compound & space group & case & functional & result \\
\hline
vacancy-ordered double perovskite Cs$_{2}$TeBr$_{6}$ & - & (111) facet, outermost layer CsBr$_{3}$, subsurface Te & r²SCAN+rVV10 & outward relaxation of surface Br atoms relative to the slab center 0.01 Å; outward relaxation of surface Cs atoms relative to the slab center -0.18 Å \\
Fe$_{5}$Ni$_{7}$ & P4/mmm, #123 & (113) facet, slab: large & BEEF-vdW, on RPBE's structures & energy of adsorption E$_{ad}$ of hydrogen at the BEEF-vdW level -0.41 eV; energy of adsorption E$_{ad}$ of sulfur at the BEEF-vdW level -1.98 eV; E$_{ads}$(H) − E$_{ads}$(S) (BEEF-vdW) 1.57 eV \\